First-principles data

With AFQMC, we obtain for perovskite potassium trifluorozincate a cell volume V (5 atoms) of 66.64 Å³. Calculations on CeTe<sub>4</sub>Br<sub>6</sub> (C2/m) with r2SCAN+rVV10 yield a cell volume V of 810.7 Å³ and a number of formula units Z of 2. With DFT-PBEsol, we obtain for InAl<sub>2</sub>P<sub>3</sub> (Imm2) a cell volume V (12 atoms) of 263.4 Å³. With r2SCAN+rVV10, we obtain for PdTe<sub>3</sub> (P2/m) a cell volume V of 317.0 Å³, a number of atoms in the cell of 12 and a volume per atom of 26.42 Å³. Calculations on Ta2Ag (P-1) with EAM (force field) (remark: doubtful: it relaxed to a cell whose proportions differ from the given one's by over 8%) yield a cell volume V of 109.7 Å³ and a number of formula units Z of 2. With r2SCAN+rVV10, we obtain for TiNF (Pmmn) a cell volume V of 68.16 Å³, a number of formula units Z of 2 and a volume per atom of 11.36 Å³. Calculations on SiGe (P-3m1) with GFN1-xTB (tight binding) yield a cell volume V (4 atoms) of 92.22 Å³. Calculations on PdNiIn4 (P4/mmm) with DFT-r2SCAN yield a cell volume V of 124.0 Å³, a number of atoms in the cell of 6 and a volume per atom of 20.67 Å³. With DFT-r2SCAN, we obtain for Sc<sub>2</sub>CS (R-3m) a cell volume V (hexagonal axes) of 183.1 Å³ and a number of formula units Z of 3. Calculations on Mn2PtO6 (P42/mnm) with PBE+U yield a cell volume V of 188.1 Å³ and a number of atoms in the cell of 18. Calculations on HfNbSi<sub>4</sub>C<sub>6</sub> (Cm) with MACE-MPA-0 (machine-learned potential) yield a cell volume V of 285.8 Å³ and a number of formula units Z of 2. Calculations on HfTiGe<sub>2</sub>Si<sub>2</sub> (F222) with MACE-MPA-0 (machine-learned potential) yield a cell volume V of 382.8 Å³ and a number of formula units Z of 4. Calculations on C<sub>13</sub>H<sub>10</sub>N<sub>4</sub>S<sub>5</sub> (C2) with r2SCAN+D3(BJ) yield a cell volume V (Z = 2) of 781.8 Å³ and a volume per atom of 12.22 Å³. With DFT-r2SCAN, we obtain for BeZn<sub>3</sub>Te<sub>4</sub> (P-43m) a cell volume V (Z = 1) of 216.1 Å³. With r2SCAN+SOC, we obtain for PtRh (Pmmn) a cell volume V of 58.05 Å³, a number of atoms in the cell of 4 and a volume per atom of 14.51 Å³. With PET-OMat-S (machine-learned potential), we obtain for AlB2-type HfB2 (P6/mmm) a cell volume V of 29.86 Å³ and a number of formula units Z of 1.